First-principles data

When CaMgSr in I4mm, no. 107 is calculated with r²SCAN (remark: metallic, and in good metals electrons carry most of the heat), the bulk/shear modulus ratio is 1.69, the longitudinal acoustic velocity is 3.99 km s⁻¹, the speed of sound (transverse waves) is 2.30 km s⁻¹, the Debye-averaged speed of sound is 2.55 km s⁻¹, the characteristic Debye temperature Θ is 223 K and the minimum lattice thermal conductivity κ<sub>min</sub> is 0.41 W/(m K).
We ran r²SCAN on SrCo3Ga2 in P6/mmm and found that its Im ε<sub>inter</sub> at ħω = 3 eV is 10 and its Im ε<sub>inter</sub> at ħω = 5 eV is 6.4.